First-principles data

[r²SCAN] intermetallic La2Au3Zn4Sn [#115]: ΔHf = -0.6 eV atom⁻¹
[r2SCAN+rVV10] Ag2CdSBr2 [#36]: ΔHf = -0.5 eV atom⁻¹
[r2SCAN+rVV10] Al(NH3)2Br3 [#12]: ΔHf = -0.8 eV atom⁻¹
[r2SCAN+rVV10] sodium neptunium selenide Na4NpSe5 [#87]: ΔHf = -1.2 eV atom⁻¹
[r²SCAN] TlIn2Ga2O6(AsO4) [#148]: ΔHf = -1.6 eV atom⁻¹
[HSE06+D3] strontium indium tin oxide Sr19In2Sn19O40 [#1]: ΔHf = -2.1 eV atom⁻¹
[GGA-PBEsol] intermetallic Mn2Fe5Ni [#44]: ΔHf = 0.0 eV atom⁻¹
[MS-B86bl] ZrSnTe4 [Cmc21] (remark: doubtful: it includes the strain energy of another functional's geometry): ΔHf = -0.6 eV atom⁻¹
[r²SCAN] intermetallic Hf2Mn2Al3 [#191] (remark: not the ground state): ΔHf = -0.2 eV atom⁻¹
[PET-MAD-S 1.6 (machine-learned potential)] CdZn3S2Se2 [Pmm2]: ΔHf = -0.9 eV atom⁻¹
[r2SCANh] sodium hydride [#225]: ΔHf = -0.3 eV atom⁻¹; vs expt.: formation enthalpy -13.9 kcal/mol
[r²SCAN] trinickel boride [#167]: ΔHf = -0.1 eV atom⁻¹; vs expt.: Ni3B (orthorhombic, Pnma): formation enthalpy -0.23 eV/atom (298 K)